Calculated properties

With r²SCAN, we obtain for Li3MgZn4 [I-42d] a unit cell volume of 471.4 Å³, a number of atoms in the cell of 32 and a volume per atom of 14.73 Å³.
Calculations on fluorite-type silicon dioxide with rev-vdW-DF2 yield a cell volume (12 atoms) of 96.23 Å³.
With r²SCAN, we obtain for CaAu2Zn3 [P6/mmm] a volume of the unit cell of 109.9 Å³, a number of formula units Z of 1 and a volume per atom of 18.31 Å³.
With MACE-MPA-0 (machine-learned potential), we obtain for Cu2CdGeTe4 [C2] a volume of the unit cell (16 atoms) of 478.5 Å³.
With r²SCAN, we obtain for Ga3AlO6 [R-3] a conventional cell volume (hexagonal axes) of 561.0 Å³ and a number of formula units Z of 6.
Calculations on Ta2Mo3 [R-3m] with PBEsol yield a cell volume V (hexagonal axes) of 242.4 Å³ and a number of atoms in the cell of 15.
With PBE0, we obtain for CsRb2F6 [Immm] a unit cell volume of 388.1 Å³, a number of formula units Z of 2 and a volume per atom of 21.56 Å³.
Calculations on Ca4Tl3Ge4 [C2/m] with r²SCAN yield a unit-cell volume (22 atoms) of 557.9 Å³.
Calculations on Ti2N2IBr [Pmmn] with r2SCAN+D4 yield a unit cell volume of 236.9 Å³ and a number of formula units Z of 2.
Calculations on CsKCl2 [R-3m] with r2SCAN+rVV10 yield a cell volume V (hexagonal axes, 12 atoms) of 425.4 Å³.
Calculations on La3Ag2Tl [P-3m1] with r²SCAN yield a cell volume (Z = 2) of 348.6 Å³.
With SevenNet-l3i5 (machine-learned potential), we obtain for Si3C2Ge [Imm2] a cell volume V of 163.8 Å³ and a number of formula units Z of 2.
With r2SCAN+rVV10, we obtain for Cs2Er2PaS6 [C2/m] a volume of the unit cell (22 atoms) of 678.3 Å³.
With PET-MAD-S 1.6 (machine-learned potential), we obtain for NaSnHBr2 [P4/mmm] a volume of the conventional unit cell (5 atoms) of 136.1 Å³.
Calculations on Zn3CdSi4As6Sb2 [P1] with PBEsol yield a cell volume of 373.8 Å³, a number of atoms in the cell of 16 and a volume per atom of 23.37 Å³.
Calculations on NaAlHf2O6 [R3] with HSE06 yield a unit cell volume (hexagonal axes, 30 atoms) of 344.6 Å³.
With PET-OMat-S (machine-learned potential), we obtain for Sc6Ru3Pd2 [Immm] a unit-cell volume (Z = 2) of 403.3 Å³.
Calculations on ScZr2Zn9 [R-3m] with r²SCAN yield a cell volume (hexagonal axes) of 578.5 Å³ and a number of atoms in the cell of 36.
With r2SCAN+rVV10, we obtain for Ge2GaSbSe5 [R3m] a unit cell volume (hexagonal axes, 27 atoms) of 647.8 Å³.
With HSEsol, we obtain for CuAu-I ordered InGaAs2 a unit cell volume of 99.44 Å³ and a number of formula units Z of 1.
With HSE06, we obtain for Ba2Cd2Au4ZnCu [C222] a unit cell volume (20 atoms) of 492.7 Å³ and a volume per atom of 24.63 Å³.
Calculations on BiCuS [P1] with r²SCAN yield a unit cell volume of 143.4 Å³ and a number of atoms in the cell of 6.
Calculations on pyrite-type magnesium ditelluride with PBEsol yield a unit cell volume of 341.7 Å³, a number of formula units Z of 4 and a volume per atom of 28.47 Å³.
Calculations on HfNbIn [I4mm] with r²SCAN yield a unit-cell volume of 122.6 Å³ and a number of atoms in the cell of 6.